Crystal & Space group & Case & Functional & Result & experiment \\
\hline
SnSe & P6_3mc & - & rev-vdW-DF2 & density 5.63 g/cm³; states at Fermi level 0.02 per eV per atom & SnSe (Pnma): density = 6.18 g/cm³ (theoretical (fully dense) density) \\
Rb6Po2S & Pnma & - & r2SCAN+rVV10 & density 4.16 g/cm³; energy above competing phases 13 meV/atom; cohesive energy 2.55 eV/atom & - \\
ReC & Pm-3m & - & PBE & density 14.06 g/cm³; energy above competing phases 600 meV/atom; cohesive energy 7.25 eV/atom; states at Fermi level 0.47 per eV per atom & - \\
ScTi2O3 & P-62m & - & r2SCAN & density 4.85 g/cm³; cohesive energy 6.47 eV/atom; states at Fermi level 0.34 per eV per atom & - \\
LiV4C4 & I4/m & - & r2SCAN & density 4.70 g/cm³; cohesive energy 6.15 eV/atom; states at Fermi level 0.438 per eV per atom & - \\
Cs2SrV4O12 & P4/mmm & - & r2SCAN & density 3.53 g/cm³; energy above competing phases -3 meV/atom; cohesive energy 5.64 eV/atom & - \\
BaTa2O2Cl8 & P4nc & no spin & r2SCAN+rVV10 & density 3.93 g/cm³; cohesive energy 4.97 eV/atom & - \\
Y2MgGeO6 & Pmc2_1 & - & r2SCAN & density 4.92 g/cm³; energy above competing phases 58 meV/atom; cohesive energy 6.17 eV/atom & - \\